| compound | space group | functional | absorption cross section per particle volume (C_abs/V) for a small sphere immersed in water, 400 to 700 nm [μm²/μm³] | absorption cross section per particle volume (C_abs/V) for a small sphere immersed in water, 700 to 1350 nm [μm²/μm³] |
|---|---|---|---|---|
| tetragonal Ca₂Pt₃AuSn₄ | No. 115 | r2SCAN | 28 | 5.6 |
| monoclinic CaP₃ | No. 12 | r2SCAN | 5.4 | 0.97 |
| orthorhombic Y₂Ir₂In | No. 71 | r2SCAN | 14 | 6.9 |
| orthorhombic Y₂Zn₂Al₃ | No. 63 | r2SCAN | 13 | 5.0 |
| Y3Mg3PtAu2 | P-62m | r2SCAN | 27 | 6.3 |
| trigonal ScZr₃C₂Te₂ | No. 156 | r2SCAN | 16 | 6.9 |
| Nb3VMo8 | Immm | r2SCAN | 10 | 3.8 |
| orthorhombic Pd₃PtCu₂ | No. 65 | r2SCAN | 17 | 3.0 |
| tetragonal Ba₂Ag₃In₄Sn | No. 115 | r2SCAN | 19 | 6.8 |
| Hf7Co2As2 | Imm2 | r2SCAN | 13 | 5.2 |
| Ge2Se3 | R-3m | r²SCAN+rVV10 | 8.6 | 9.7 |
| orthorhombic Sc₆Ni₅Ge | No. 65 | r2SCAN | 16 | 12 |
| Y2Ge5 | Pmmn | r2SCAN | 17 | 4.1 |
| orthorhombic Hf₂GaGe₃ | No. 38 | r2SCAN | 9.6 | 4.5 |
| Sc4Sb2N | I4/mmm | r2SCAN | 15 | 12 |
| triclinic Ag₅Al₃ | No. 1 | r2SCAN | 14 | 3.3 |
| Mg2In5Bi4 | P2/m | r²SCAN+rVV10 | 7.6 | 2.3 |
| orthorhombic Ta₂CrFe | No. 63 | r2SCAN | 11 | 3.6 |
| Sr2Zn2In | C2/c | r2SCAN | 28 | 4.4 |
| hexagonal Pd₆Ge₂S | No. 189 | r2SCAN | 18 | 5.6 |
| monoclinic Au₄Sn₂Bi₃ | No. 12 | r²SCAN+rVV10 | 7.7 | 1.8 |
| Rh3SnB | I4/mcm | r2SCAN | 14 | 4.0 |
| cubic YMgFe₄ | No. 216 | r2SCAN | 19 | 5.1 |
| La2NiGe3 | Pmm2 | r2SCAN | 15 | 5.0 |
| tetragonal Ba₂Mg₃AuSn₄ | No. 115 | r2SCAN | 14 | 8.5 |
| orthorhombic ordered ZrTa₀.₅Nb₀.₅Ge | No. 71 | r2SCAN | 14 | 4.9 |
| rhombohedral Ba₂HfTaS₆ | No. 166 | r2SCAN | 9.8 | 4.8 |
| orthorhombic Ta₂Nb₅Ru | No. 55 | r2SCAN | 12 | 4.0 |
| monoclinic Pd₈ZnSb₂ | No. 12 | r2SCAN | 21 | 5.9 |
| hexagonal Sc₃Mg₃PdAu₂ | No. 189 | r2SCAN | 26 | 5.0 |
| HfFe4Sb | F-43m | r2SCAN | 11 | 3.1 |
| tetragonal Zr₁₀IrSb₅ | No. 97 | r2SCAN | 17 | 5.3 |